| Compound | Symmetry | Method | Remark | Result |
|---|---|---|---|---|
| BaCaZn2Ge2 | P-3m1, no. 164 | AM05 | - | unit cell volume 142.2 Å³; number of atoms in the cell 6 |
| Cd4S2TeSe | Pm | Stillinger-Weber (force field) | - | unit cell volume (8 atoms) 221.0 Å³; volume per atom 27.62 Å³ |
| Y3AlO6 | R3, no. 146 | SevenNet-l3i5+D3(BJ) (machine-learned potential) | - | unit cell volume (hexagonal axes, Z = 3) 381.9 Å³ |
| NaLiCu2Br4 | I222, no. 23 | HSEsol | doubtful: it relaxed to a cell whose proportions differ from the given one's by over 8% | unit cell volume 403.3 Å³; number of formula units Z 2 |
| SbAsTe3 | Cm, no. 8 | HSE06+D3(BJ) | - | unit cell volume (20 atoms) 572.3 Å³ |
| CsMgAuTe2 | I-4m2, no. 119 | r2SCAN+rVV10 | - | unit cell volume (10 atoms) 319.6 Å³ |
| Na2Ba7Si2S7 | P21/m | r2SCANh | - | unit cell volume (Z = 4) 2305 Å³ |
| Cs2AgInCl6 double perovskite | Fm-3m | PET-OMat-S+D3(BJ) (machine-learned potential) | - | unit cell volume 1161 Å³; number of atoms in the cell 40 |
| TiTaSi4 | F222, no. 22 | DFT (r2SCAN) | - | unit cell volume 340.9 Å³; number of formula units Z 4 |
| CrBiO3 | Pm-3m, no. 221 | SevenNet-0 (machine-learned potential) | not the ground state | unit cell volume (5 atoms) 60.34 Å³ |
| Rb2VIBr5 | Imm2, no. 44 | r2SCAN+U+rVV10 | - | unit cell volume 582.3 Å³; number of atoms in the cell 18 |
| MgZn2O3 | Fmmm, no. 69 | MACE-MPA-0 (machine-learned potential) | - | unit cell volume (Z = 4) 240.8 Å³ |
| SnHf2SiO8 | C2/m | DFT (r2SCAN) | - | unit cell volume (24 atoms) 266.6 Å³ |
| MgIn2F4 | I4/mmm, no. 139 | r2SCAN+rVV10 | - | unit cell volume (Z = 2) 223.7 Å³; volume per atom 15.98 Å³ |
| gallium(III) arsenide (GaAs) | - | PET-OMat-S (machine-learned potential) | - | unit cell volume 190.6 Å³; number of formula units Z 4; volume per atom 23.83 Å³ |
| Mg4CdIn | P4/mmm | DFT (r2SCAN) | - | unit cell volume 133.3 Å³; number of formula units Z 1 |
| wurtzite BP | P63mc | PET-OMat-S+D3(BJ) (machine-learned potential) | - | unit cell volume (4 atoms) 45.78 Å³; volume per atom 11.45 Å³ |
| BeTa4Se8 | F-43m, no. 216 | r2SCAN+rVV10 | - | unit cell volume 1082 Å³; number of atoms in the cell 52 |
| Ta2MoN3 | P-6m2, no. 187 | DFT-PBEsol | - | unit cell volume 62.43 Å³; number of formula units Z 1 |
| magnesium fluorosilicate (MgSiF6) | Fm-3m, no. 225 | SevenNet-0 (machine-learned potential) | - | unit cell volume (32 atoms) 406.0 Å³ |
| Pb2SnTi3O9 | P4/mmm, no. 123 | DFT-PBE | - | unit cell volume (15 atoms) 186.5 Å³; volume per atom 12.43 Å³ |
| La2Ni2SnSiAs2 | P4mm, no. 99 | PET-OMat-S (machine-learned potential) | - | unit cell volume 172.6 Å³; number of atoms in the cell 8 |
| YAgZn11 | C2/m | DFT (r2SCAN) | - | unit cell volume (Z = 2) 402.5 Å³ |
| Ru3Ag2Co7 | P3m1, no. 156 | SevenNet-0 (machine-learned potential) | - | unit cell volume (Z = 1) 157.9 Å³ |
| Mg3HfZr2Ir3Al3 | Imm2, no. 44 | DFT-PBEsol | - | unit cell volume 390.5 Å³; number of atoms in the cell 24; volume per atom 16.27 Å³ |
| yttrium disilicide (YSi2) | I4/mmm, no. 139 | DFT-PBEsol | - | unit cell volume 125.0 Å³; number of formula units Z 2 |
| Ba16CrV7F48 | P-1, no. 2 | r2SCAN+U | - | unit cell volume 1234 Å³; number of formula units Z 1 |
| HgZnSeS | R3m | r2SCAN+rVV10 | - | unit cell volume (hexagonal axes) 286.9 Å³; number of formula units Z 3 |
| HfW2ZrSi4 | Pm, no. 6 | MACE-MPA-0 (machine-learned potential) | - | unit cell volume 126.1 Å³; number of formula units Z 1 |
| B2 LuZn | Pm-3m, no. 221 | DFT (r2SCAN) | - | unit cell volume 41.42 Å³; number of formula units Z 1 |
| CsCuSe2 | P21/c, no. 14 | DFT (r2SCAN) | - | unit cell volume 463.5 Å³; number of atoms in the cell 16 |
| TaReS4 | Pm | PBE+D3(BJ) | - | unit cell volume (6 atoms) 105.5 Å³ |